Calculated properties

Within r²SCAN, monoclinic SrLaPt$_{2}$ (P2$_{1}$/m) is found to have a bulk modulus of 70 GPa.
Within r²SCAN+rVV10 with HSE06 band edges, an As-on-Se antisite in orthorhombic CsAsSe$_{2}$ (Pbca) (8c site (0.02, 0.63, 0.72)) is found to have a zero phonon line (electron capture at charge 0) of 0.99 eV, a relaxation energy (electron capture at charge 0) of 0.33 eV, a mean phonon energy (electron capture at charge 0) of 16 meV, a lower bound on the Huang Rhys factor (electron capture at charge 0) of 21.5, a classical barrier to nonradiative capture (electron capture at charge 0) of 0.32 eV and an emission peak if radiative (electron capture at charge 0) of 0.65 eV.
Within BEEF-vdW, orthorhombic BaMo$_{2}$O$_{4}$ (Imma) is found to have a lowest optical phonon at the zone centre (negative if imaginary) of -124.9 cm⁻¹.
Within PBEsol, monoclinic SrPbTi$_{2}$SnO$_{8}$ (Cm) (cell parameters taken from SrCaTi$_{2}$SnO$_{8}$) is found to have a lowest optical phonon at the zone centre (negative if imaginary) of 64.47 cm⁻¹.
Within r²SCAN, orthorhombic Er$_{2}$ZrS$_{5}$ (Pnma) is found to have an elastic constant (C44) of 51.9 GPa, an elastic constant (C55) of 55.7 GPa and an elastic constant (C66) of 48.9 GPa.
orthorhombic NiGe (Pnma) (-3% biaxial strain in the (001) plane) was studied in MACE-MPA-0 (machine-learned potential), where its energy relative to the unstrained cell equals 14.53 meV/atom and its mean in-plane stress, positive in tension equals -5.690 GPa.
Within r²SCAN with HSE06 band edges, Be at the Al position in wurtzite aluminum arsenide is found to have a transition level above valence band (0/-1) of 0.09 eV and a transition level below conduction band (0/-1) of 2.30 eV.
Na vacancy in Na2HfSi2O7 (P-1) (site 2i at 0.24 0.39 0.11) was studied in r²SCAN with HSE06 band edges (remark: further charges may be stable), where its emission width at 300 K (electron capture at charge 0) equals 0.84 eV.
monoclinic CuBi$_{2}$CrO$_{6}$ (C2/m) was studied in PBEsol (remark: doubtful), where its formation energy equals -1.28 eV per atom.
Within r²SCAN, the (11$\bar{2}$0) surface of trigonal Ca$_{2}$Mg(CO$_{3}$)$_{3}$ (P31c) is found to have a surface energy of 0.90 J/m².
Within r²SCAN, BiHfSbO6 (P-31c) is found to have a formation energy of -2.20 eV per atom.
tetragonal Sr$_{2}$Au$_{2}$Bi (P4/mbm) was studied in r²SCAN+rVV10, where its unscreened plasma energy of free electrons equals 4.86 eV, its least unscreened plasma energy over polarisations equals 4.49 eV, its lowest plasmon equals 2.56 eV, its width of clear window above plasmon equals 0.00 eV and its sunlight absorbed by an opaque piece equals 41 %.
Within PBEsol, orthorhombic KRbAg$_{2}$O$_{4}$ (Amm2) is found to have an electron effective mass of 1.26 electron masses.
Within r²SCAN, tetragonal Rh$_{3}$PdPt$_{12}$ (P4/mmm) is found to have a states at the Fermi level of 1.27 per eV per atom.
Within Boltzmann equation in PET-OMat, on a structure that the potential relaxed and DFT didn't, with Sr's mass set to 226, orthorhombic BaSrCe$_{2}$As$_{4}$ (Imma) (temperature: 300, mass of: Sr, mass: 226.0) is found to have a mean lattice thermal conductivity at 300 K by the Boltzmann equation in a learned potential, with one element's mass changed of 3.57 W/(m K), a lattice thermal conductivity in its best direction at 300 K by the Boltzmann equation in a learned potential, with one element's mass changed of 3.66 W/(m K), a lattice thermal conductivity in its worst direction at 300 K by the Boltzmann equation in a learned potential, with one element's mass changed of 3.47 W/(m K), a ratio of the best direction's lattice thermal conductivity to the worst's at 300 K by the Boltzmann equation in a learned potential, with one element's mass changed of 1.06, a mean lattice thermal conductivity with one isotope of each element at 300 K by the Boltzmann equation in a learned potential, with one element's mass changed of 3.59 W/(m K) and a mean width of the phonons, as a share of their frequency, at 300 K by the Boltzmann equation in a learned potential, with one element's mass changed of 1.03 %.
BaCa(O2)2 (P-1) was studied in r²SCAN, where its strongest Raman line equals 930 cm-1, its strongest Raman line percent of area equals 47, its strongest Raman line efficiency equals 260 ×10⁻⁹ per cm per sr, its total Raman efficiency equals 550 ×10⁻⁹ per cm per sr and its mean electronic permittivity equals 3.33.
tetragonal CsTl$_{2}$HgCl$_{5}$ (I4/mcm) was studied in r²SCAN+rVV10, where its field gradient Vzz (Cs) equals -1.74 ×10²¹ V/m², its field gradient's asymmetry (Cs) equals 0.00, its quadrupole coupling size (Cs) equals 0.144 MHz, its highest NQR line (Cs) equals 0.031 MHz and its field gradient Vzz (Tl) equals -7.56 ×10²¹ V/m².
Within r²SCAN, monoclinic Ca$_{2}$Ag$_{3}$RuO$_{6}$ (C2/m) is found to have a shear modulus of 29.7 GPa, a Young's modulus of 81.2 GPa, a Poisson ratio of 0.37, a density of 5.58 g/cm³, a hydrostatic bulk modulus of 95.5 GPa and a universal anisotropy index of 4.6.
cubic FeNbF$_{6}$ (Fm$\bar{3}$m) ((001)-plane biaxial strain: -1%) was studied in PBEsol, where its density of states within about 0.2 eV of the Fermi level equals 0.580 states/eV per atom, its spin polarisation near the Fermi level equals -100 %, its largest spin moment on one atom equals 3.440 μB, its energy relative to the unstrained cell equals 2.121 meV/atom and its mean in-plane stress, positive in tension equals -2.264 GPa.
Within r²SCAN, rhombohedral Rh$_{3}$AgIn$_{4}$ (R$\bar{3}$m) is found to have an interband ε2 (3 eV) of 9.6 and an interband ε2 (5 eV) of 9.0.
Within r²SCAN, Ni8Ge2As (C2/m) is found to have a volume of 11.6 Å³ per atom.
cubic Cu$_{3}$Co$_{4}$ZrO$_{12}$ (Im$\bar{3}$) was studied in r²SCAN+U, where its magnetisation equals 0.066 T and its spin polarisation at Fermi level equals 100 %.
The F-Mg pair (F$_{\mathrm{i}}$–Mg$_{\mathrm{Si}}$) in alpha-quartz silicon dioxide (P3$_{2}$21) was studied in HSE06 (remark: Mg_Si–F_i(0) can rearrange into a lower defect; Mg_Si–F_i(-1) can rearrange into a lower defect; Mg_Si–F_i can rearrange into a lower defect), where its transition level above valence band (0/-1) equals 1.93 eV and its transition level below conduction band (0/-1) equals 5.85 eV.
monoclinic Cu$_{2}$Cr$_{3}$TaS$_{8}$ (Pm) was studied in r²SCAN, where its magnetic moment equals 0.00 μB per atom.
Within r²SCAN, orthorhombic Ni$_{5}$Au$_{3}$ (Cmmm) is found to have a density of 13.9 g/cm³.
Within r²SCAN, tetragonal MnPt$_{5}$Bi (P4/mmm) is found to have a nearest neighbours (Mn–Pt) of 2.76 Å, a nearest neighbours (Pt–Pt) of 2.76 Å and a nearest neighbours (Pt–Bi) of 2.83 Å.
cubic Ca$_{2}$AlTaO$_{6}$ (Fm$\bar{3}$m) was studied in LDA, where its formation energy equals -3.57 eV per atom.
MgPd2Ag6 (C2/m) was studied in r²SCAN, where its interband ε2 (3 eV) equals 6.7 and its interband ε2 (5 eV) equals 4.1.
InGa5BAs7 (R3m) (-3% uniaxial strain along [0001]) was studied in PBEsol, where its lowest optical phonon at the zone centre (negative if imaginary) equals 31.40 cm⁻¹.
Within r²SCAN+rVV10, monoclinic Y$_{2}$Ag$_{2}$TeSe$_{3}$ (Cm) is found to have a mean Bader charge (Ag) of 0.22 e, a mean Bader charge (Y) of 1.95 e, a mean Bader charge (Te) of -0.94 e and a mean Bader charge (Se) of -1.13 e.
Within r²SCAN, C in Rh at 550 K is found to have a free energy of segregation to grain boundaries of -0.629 eV, a segregation energy at the deepest site of -1.012 eV and a volume added per dissolved atom of 8.198 Å³.
Cr23C6 (Fm-3m) was studied in r²SCAN, where its formation energy equals 0.09 eV per atom. When it is measured, the formation enthalpy is -328.44 kJ/mol (298 K).